Computed values

compound & space group & method & average linear thermal expansion coefficient from 300 to 1000 K calculated with r2SCAN [×10⁻⁶ K⁻¹] & constant-volume thermal pressure coefficient at 300 K from the r2SCAN functional [MPa/K] & Grüneisen γ (300 K, r²SCAN) & α$_V$/3 at 300 K (r2SCAN) [×10⁻⁶ K⁻¹] & r2SCAN a-axis CTE at 300 K [×10⁻⁶ K⁻¹] & linear thermal expansion coefficient along the b axis at 300 K (r2SCAN) [×10⁻⁶ K⁻¹] \\
\hline
rhombohedral CdInAsS & R3m & r2SCAN+rVV10, quasi-harmonic to first order & 5.4 & 0.88 & 0.61 & 4.9 & 5.2 & 5.2 \\